Calculations on VBBiO (P4/nmm) with r2SCAN yield a cell volume V (Z = 2) of 124.4 Å³.

With r2SCAN, we obtain for ScTiTe2 (P-3m1) a cell volume V (4 atoms) of 99.16 Å³ and a volume per atom of 24.79 Å³.

With r2SCAN, we obtain for orthorhombic Sc$_{3}$NbB$_{6}$ (Amm2) a cell volume V (20 atoms) of 218.2 Å³.

Calculations on cubic CsYbCl$_{3}$ with r2SCAN yield a cell volume V (5 atoms) of 158.3 Å³.